Ti4N3O (Cmmm) | HSE12s | conventional cell volume: 149.5 Å³ | number of formula units Z: 2